With r2SCAN, we obtain for YPd9Ag2 (space group P4/mmm) a C11 of 185 GPa, a C12 of 130 GPa, a C13 of 136 GPa, a C33 of 185 GPa, a C44 of 71.3 GPa and a C66 of 63.8 GPa.

Calculations on ScV(PO4)2 (space group C2/m) with r2SCAN+U yield a C11 of 156 GPa, a C12 of 80.6 GPa, a C13 of 50.4 GPa, a C22 of 300 GPa, a C23 of 94.0 GPa and a C33 of 159 GPa.

Calculations on C6H16CoN10O8 (space group P-1) with r2SCAN+rVV10 yield a C11 of 61.9 GPa, a C12 of 16.8 GPa, a C13 of 28.1 GPa, a C22 of 36.5 GPa, a C23 of 23.2 GPa and a C33 of 62.0 GPa.

With r2SCAN, we obtain for eta-Ti4Cu2O a C11 of 297 GPa, a C12 of 101 GPa and a C44 of 80.1 GPa.